Simulation summary

Crystal & Space group & Theory & Result \\
\hline
Ti₂AuN & P6₃/mmc, hexagonal & r²SCAN+rVV10 & cell volume (8 atoms) 105.7 Å³ \\
CdPt₅P & P4/mmm, tetragonal & TM & cell volume V 108.3 Å³; number of atoms in the cell 7 \\
trigonal In₂S₃ & - & r²SCAN+rVV10 & conventional cell volume 113.3 Å³; number of formula units Z 1 \\
Mg₂Hg₂S₃Se & R3m, rhombohedral & SOGGA & cell volume V (hexagonal axes) 589.1 Å³; number of atoms in the cell 24 \\